Calculated properties

r2SCAN meta-GGA predicts that Ti₂PdS₄ in C2/m has a phonon cutoff energy of 48 meV.
r2SCAN meta-GGA predicts that LuHCl in R-3m has a phonon cutoff energy of 150 meV.
r2SCAN meta-GGA predicts that Nb2CTeS in P3m1 has a phonon cutoff energy of 73 meV.
PBEsol + spin-orbit coupling gives Zr₂HfB₆ in P6/mmm a phonon cutoff energy of 100 meV.